First-principles data

With DFT-r2SCAN, we obtain for tetragonal Ga2SiSe [I-42d] (temperature: 300 K) a median mean free path of heat-carrying phonons of 110 nm, a median group speed of heat-conducting phonon modes of 2.5 km s⁻¹ and a median heat-carrier lifetime of 41 ps.
Calculations on trigonal Bi4In2S9 [P-3c1] (temperature: 300 K) with r2SCAN+rVV10 yield a median mean free path of heat-carrying phonons of 25 nm, a median group speed of heat-conducting phonon modes of 1.6 km s⁻¹ and a median heat-carrier lifetime of 12 ps.
With DFT-r2SCAN, we obtain for AgGeO(AsO4) [C2/c] (at 600 K) a median mean free path of heat-carrying phonons of 3.2 nm, a median group speed of heat-conducting phonon modes of 2.2 km s⁻¹ and a median heat-carrier lifetime of 1.7 ps.
With DFT-r2SCAN, we obtain for monoclinic K4Na2TeO6 [P21/c] (temperature: 300 K) a median mean free path of heat-carrying phonons of 7.0 nm, a median group speed of heat-conducting phonon modes of 2.3 km s⁻¹ and a median heat-carrier lifetime of 2.7 ps.
With DFT-r2SCAN, we obtain for RbSbO2 [C2/c] (at 300 K) a median mean free path of heat-carrying phonons of 11 nm, a median group speed of heat-conducting phonon modes of 2.1 km s⁻¹ and a median heat-carrier lifetime of 5.8 ps.
With r2SCAN+U, we obtain for Cu2NiO3 [Pmmn] (at 300 K) a median mean free path of heat-carrying phonons of 110 nm, a median group speed of heat-conducting phonon modes of 2.9 km s⁻¹ and a median heat-carrier lifetime of 33 ps.
With DFT-r2SCAN, we obtain for tetragonal Cs2UO4 [I4/mmm] (temperature: 300 K) a median mean free path of heat-carrying phonons of 12 nm, a median group speed of heat-conducting phonon modes of 2.1 km s⁻¹ and a median heat-carrier lifetime of 7.2 ps.
With DFT-r2SCAN, we obtain for τ-MnAl [P4/mmm] (temperature: 600 K) a median mean free path of heat-carrying phonons of 9.4 nm, a median group speed of heat-conducting phonon modes of 3.4 km s⁻¹ and a median heat-carrier lifetime of 2.9 ps.
Calculations on orthorhombic CuPtO2 [Pmna] (temperature: 600 K) with DFT-r2SCAN yield a median mean free path of heat-carrying phonons of 78 nm, a median group speed of heat-conducting phonon modes of 2.5 km s⁻¹ and a median heat-carrier lifetime of 29 ps.
With r2SCAN+U, we obtain for MnZrO3 [R3c] (at 300 K) a median mean free path of heat-carrying phonons of 46 nm, a median group speed of heat-conducting phonon modes of 3.4 km s⁻¹ and a median heat-carrier lifetime of 11 ps.
Calculations on tetragonal SnSi2As4 [P-42m] (temperature: 300 K) with DFT-r2SCAN yield a median mean free path of heat-carrying phonons of 80 nm, a median group speed of heat-conducting phonon modes of 2.2 km s⁻¹ and a median heat-carrier lifetime of 36 ps.
With r2SCAN+rVV10, we obtain for trigonal Mg2In2Te5 [P-3m1] (temperature: 300 K) a median mean free path of heat-carrying phonons of 20 nm, a median group speed of heat-conducting phonon modes of 1.5 km s⁻¹ and a median heat-carrier lifetime of 12 ps.